DFT results

DFT (r2SCAN) gives Bi₃PtO₇ (C222₁) (remark: has imaginary modes) a minimum phonon frequency (negative if imaginary) of -149 cm⁻¹.